First-principles data

Calculations on TaRhBa₂O₆ (P6₃/mmc) with DFT-r2SCAN yield a hole Frohlich coupling of 5.51 and a mean longitudinal polar phonon of 56 meV.